Calculated properties

1. C₁₁H₉F₂NO₂ (No. 2): r²SCAN+rVV10 zz component of the N electric-field-gradient tensor in its principal axis system -5.86 ×10²¹ V/m², EFG asymmetry (N) 0.36, magnitude of the N quadrupole coupling constant 2.89 MHz, highest pure quadrupole resonance frequency of nitrogen 2.43 MHz
2. PaTcSiH₂ (No. 63): r²SCAN formation energy -0.52 eV per atom
3. C₁₆H₁₄CaO₈ (No. 15): r²SCAN+rVV10 electron effective mass at 18° from the normal to the bc plane 7.1 m₀, electron mass parallel to the b-axis 10 m₀, electron effective mass in a direction tilted 18 degrees from the c axis 14 m₀
4. C17H9Cl2NO3Pb (P-1): r²SCAN+rVV10 elastic constant C11 15.5 GPa, elastic constant C12 10.6 GPa, elastic constant C13 8.8 GPa, elastic constant C22 23.0 GPa, elastic constant C23 20.8 GPa, elastic constant C33 31.5 GPa